* V2HfCaO8 (I-4m2, No. 119): r2SCAN (remark: signs depend on the cell's orientation) purely electronic Pockels coefficient r13 0.52 pm/V, purely electronic Pockels coefficient r51 0.43 pm/V
* V2HgO2F8 (P-1, No. 2): HSE06 computed monolayer bandgap E_g 4.98 eV
* AlSr3As3 (Cmce, No. 64): r²SCAN+rVV10 bulk modulus B 48 GPa
* Ti(AsO4)F (C2/c), holes: HSE06 + SOC thermopower at room temperature for a doping level of 1e+18 cm⁻³ 640 μV K⁻¹, thermopower at room temperature for a doping level of 1e+19 cm⁻³ 442 μV K⁻¹, thermopower at room temperature for a doping level of 1e+20 cm⁻³ 249 μV K⁻¹, thermopower at room temperature for a doping level of 1e+21 cm⁻³ 92 μV K⁻¹